Within DFT (LDA), CuGaSe2 [Pmn21] is found to have a unit-cell volume of 169.3 Å³ and a number of formula units Z of 2. Mg2SO [P4/mmm] was studied in DFT (r2SCAN), where its unit-cell volume equals 55.02 Å³, its number of atoms in the cell equals 4 and its volume per atom equals 13.75 Å³. Zr6Si2Al [P-62m] was studied in r²SCAN-L, where its unit-cell volume (9 atoms) equals 182.3 Å³. Nb3VPt6Zn2 [I4mm] was studied in DFT (r2SCAN), where its unit-cell volume equals 363.6 Å³ and its number of formula units Z equals 2. fcc Mg was studied in DFT (PBEsol), where its unit-cell volume equals 90.58 Å³ and its number of atoms in the cell equals 4. Within DFT (r2SCAN), LaAuAl4Si2 [R-3m] is found to have a unit-cell volume (hexagonal axes) of 490.1 Å³, a number of atoms in the cell of 24 and a volume per atom of 20.42 Å³. Within optB86b-vdW, Pd2Pt [Immm] is found to have a unit-cell volume of 90.18 Å³ and a number of atoms in the cell of 6. Within r²SCAN+rVV10, Ga5PAsSb3 [R3m] is found to have a unit-cell volume (hexagonal axes) of 766.2 Å³ and a number of atoms in the cell of 30. Within DFT (r2SCAN), Mg6S5Se [R3m] is found to have a unit-cell volume (hexagonal axes) of 833.4 Å³ and a number of formula units Z of 3. Within DFT (r2SCAN), Sn3Ge4C [R3m] is found to have a unit-cell volume (hexagonal axes) of 570.3 Å³, a number of atoms in the cell of 24 and a volume per atom of 23.76 Å³. Within DFT (PBEsol), Co2Pd2Ni5 [C2/m] is found to have a unit-cell volume (18 atoms) of 205.7 Å³. Ba2SiGeTe6 [P1] was studied in MS0, where its unit-cell volume equals 391.8 Å³ and its number of formula units Z equals 1.